First-principles data

## In2 Mg1 Sr1 (space group #225)
DFT-r2SCAN results
volume of the unit cell: 441.3 Å³
number of formula units Z: 4